First-principles data

r2SCAN meta-GGA run on Cs2RuO4 (#62) finished: hole mass (along a) = 47 m_e